Calculated properties

With PBEsol, we obtain for SrMg4In8 (No. 12) a density of states within about 0.4 eV of the Fermi level of 0.425 states/eV per atom.